DFT results

* V₇P₆O₂₄ [No. 2]: r2SCAN+U net magnetic moment per formula unit 0.00 μB
* Ni₂Cu₂O₅ [No. 12]: r2SCAN+U net moment per formula unit 0.00 μB